DFT results

We ran r2SCAN+rVV10 on K<sub>2</sub>TlBiCl<sub>6</sub> [P2<sub>1</sub>] and found that its total spin moment per formula unit is 0.00 μB. When hexagonal ZrO [P-62m] is calculated with r2SCAN, the total spin moment per formula unit is 0.00 μB.